Formula & Symmetry & Theory & Result \\
\hline
KH3Se2O6 & No. 60 & r2SCAN+rVV10 & conventional cell volume 604.3 Å³; number of formula units Z 4; volume per atom 12.59 Å³ \\
BiRuO5 & No. 1 & r2SCAN+rVV10 & conventional cell volume 221.2 Å³; number of atoms in the cell 14 \\